Calculated properties

La2PdAl4Ge2 (I4/mmm, tetragonal) | r2SCAN | spectral position of the reflectivity minimum 570 nm | dip reflectivity R_dip 42 %
La5YAl6 (Immm, orthorhombic) | r2SCAN | spectral position of the reflectivity minimum 570 nm | dip reflectivity R_dip 57 %
Cu2Zn (I41/amd, tetragonal) | r2SCAN | spectral position of the reflectivity minimum 450 nm | dip reflectivity R_dip 44 %
SmAgPb (P63mc, hexagonal) | r2SCAN | spectral position of the reflectivity minimum 430 nm | dip reflectivity R_dip 47 %
Hf3CoBi (P21/m, monoclinic) | r2SCAN | spectral position of the reflectivity minimum 390 nm | dip reflectivity R_dip 44 %
Mg2RhPd2Zn5 (P4/mbm) | r2SCAN | spectral position of the reflectivity minimum 670 nm | dip reflectivity R_dip 52 %
Ca2ZnIn2 (C2/m, monoclinic) | r2SCAN | spectral position of the reflectivity minimum 420 nm | dip reflectivity R_dip 49 %
YAuGa (Imm2, orthorhombic) | r2SCAN | spectral position of the reflectivity minimum 430 nm | dip reflectivity R_dip 40 %
BaRuAuP (P4/nmm) | r2SCAN | spectral position of the reflectivity minimum 460 nm | dip reflectivity R_dip 32 %
ScPtAu2 (P4mm, tetragonal) | r2SCAN | spectral position of the reflectivity minimum 690 nm | dip reflectivity R_dip 41 %
Mg3PdAu2Ga3 (P-62m, hexagonal) | r2SCAN | spectral position of the reflectivity minimum 560 nm | dip reflectivity R_dip 53 %
Hf2Ga3 (Fdd2, orthorhombic) | r2SCAN | spectral position of the reflectivity minimum 420 nm | dip reflectivity R_dip 46 %
La2Pd4GaAl (P-3m1, trigonal) | r2SCAN | spectral position of the reflectivity minimum 480 nm | dip reflectivity R_dip 35 %
Ca3Cu2Si4 (C2/m, monoclinic) | r2SCAN | spectral position of the reflectivity minimum 420 nm | dip reflectivity R_dip 36 %
PdIn2 (I4/mcm) | r2SCAN | spectral position of the reflectivity minimum 530 nm | dip reflectivity R_dip 56 %
HfPdAu (I4mm, tetragonal) | r2SCAN | spectral position of the reflectivity minimum 690 nm | dip reflectivity R_dip 32 %
LiGdPt4 (F-43m, cubic) | r2SCAN | spectral position of the reflectivity minimum 470 nm | dip reflectivity R_dip 52 %
BaAuInAl2 (I4mm, tetragonal) | r2SCAN | spectral position of the reflectivity minimum 720 nm | dip reflectivity R_dip 55 %
Ba3LaAu2Ga6 (P6/mmm, hexagonal) | r2SCAN | spectral position of the reflectivity minimum 420 nm | dip reflectivity R_dip 30 %
Y6Rh2In (Immm, orthorhombic) | r2SCAN | spectral position of the reflectivity minimum 620 nm | dip reflectivity R_dip 52 %
YPt2ZnGa (I-4m2, tetragonal) | r2SCAN | spectral position of the reflectivity minimum 490 nm | dip reflectivity R_dip 40 %
PdCu5Si2 (Immm, orthorhombic) | r2SCAN | spectral position of the reflectivity minimum 510 nm | dip reflectivity R_dip 47 %
Ba3Zn4Ga2 (C2/m, monoclinic) | r2SCAN | spectral position of the reflectivity minimum 460 nm | dip reflectivity R_dip 35 %
PdZr2S4 (Fd-3m, cubic) | r2SCAN | spectral position of the reflectivity minimum 480 nm | dip reflectivity R_dip 35 %
Y4PtAsTe2 (P2/m, monoclinic) | r2SCAN+rVV10 | spectral position of the reflectivity minimum 710 nm | dip reflectivity R_dip 19 %
Pt2CuGe (Fmmm, orthorhombic) | r2SCAN | spectral position of the reflectivity minimum 560 nm | dip reflectivity R_dip 52 %
Sc4Ni3Al16 (P4/mmm, tetragonal) | r2SCAN | spectral position of the reflectivity minimum 410 nm | dip reflectivity R_dip 53 %
HfPd4Al5 (P4/mmm, tetragonal) | r2SCAN | spectral position of the reflectivity minimum 420 nm | dip reflectivity R_dip 35 %
SrMgPt2Sn (I-4m2, tetragonal) | r2SCAN | spectral position of the reflectivity minimum 480 nm | dip reflectivity R_dip 39 %
Y4CNS2 (P2/m, monoclinic) | r2SCAN | spectral position of the reflectivity minimum 390 nm | dip reflectivity R_dip 20 %
PrRu3B2 (P6/mmm, hexagonal) | r2SCAN | spectral position of the reflectivity minimum 520 nm | dip reflectivity R_dip 42 %
TiPtZn2 (P21/m, monoclinic) | r2SCAN | spectral position of the reflectivity minimum 390 nm | dip reflectivity R_dip 43 %